First-principles data

r2SCAN meta-GGA run on orthorhombic Ti2Se (titanium selenide) (Pnnm, orthorhombic) finished: rms displacement along one axis at 298 K (Ti) = 0.070 Å, rms displacement along one axis at 298 K (Se) = 0.065 Å
r2SCAN meta-GGA run on L12 MnZn3 (Pm-3m, cubic) finished: rms displacement along one axis at 298 K (Mn) = 0.079 Å, rms displacement along one axis at 298 K (Zn) = 0.086 Å
r2SCAN meta-GGA run on LuRe2 (P63/mmc) finished: rms displacement along one axis at 298 K (Lu) = 0.065 Å, rms displacement along one axis at 298 K (Re) = 0.060 Å
r²SCAN+U run on inverse spinel NiGa2O4 (P4122, tetragonal) finished: rms displacement along one axis at 298 K (Ni) = 0.061 Å, rms displacement along one axis at 298 K (Ga) = 0.059 Å, rms displacement along one axis at 298 K (O) = 0.066 Å